1. hexagonal GaPt2V in P6_3/mmc, hexagonal: HSE06 (remark: another spin order may be lower) total moment μ_tot 2.24 μB per formula unit
2. MnNi2Pd in P4/mmm: r2SCAN+rVV10 total moment μ_tot 5.46 μB per formula unit
3. ScCuSi in P4/nmm: PBE total moment μ_tot 0.00 μB per formula unit
4. hexagonal CrPt3 in P6_3/mmc, hexagonal: r2SCAN (remark: other calculations of this phase find no net moment) total moment μ_tot 3.17 μB per formula unit
5. trirutile Cr2O6W: r2SCAN+U+rVV10 total moment μ_tot 0.00 μB per formula unit
6. monoclinic CdCo2O3 in Cm, monoclinic: PBE (remark: another spin order may be lower) total moment μ_tot 6.02 μB per formula unit
7. triclinic Ni5Rh6 in P-1, triclinic: PBEsol (remark: doubtful) total moment μ_tot 2.02 μB per formula unit
8. monoclinic C12H12CuN2O6 in Cc, monoclinic: r2SCAN+rVV10 total moment μ_tot 0.00 μB per formula unit
9. tetragonal CdMn4S8Zn3 in P-4, tetragonal: r2SCAN total moment μ_tot 0.00 μB per formula unit
10. SrLaGaO4 in I4mm: r2SCAN total moment μ_tot 0.00 μB per formula unit
11. tetragonal FeMnNi4Pt4 in P4mm, tetragonal: HSE06 (remark: not the ground state) total moment μ_tot 13.32 μB per formula unit
12. tetragonal Pb5SnY2 in P4/mmm, tetragonal: r2SCAN total moment μ_tot 0.00 μB per formula unit
13. orthorhombic BiSe4Y6 in Cmcm, orthorhombic: r2SCAN+rVV10 total moment μ_tot 0.00 μB per formula unit
14. tetragonal In2Rh3Tl4 in I4/mcm, tetragonal: r2SCAN total moment μ_tot 0.00 μB per formula unit
15. orthorhombic FePd2Pt in Fmmm, orthorhombic: vdW-DF-cx (remark: another spin order may be lower) total moment μ_tot 4.06 μB per formula unit
16. hexagonal FeIn3Y2 in P6_3/mmc, hexagonal: r2SCAN total moment μ_tot 0.00 μB per formula unit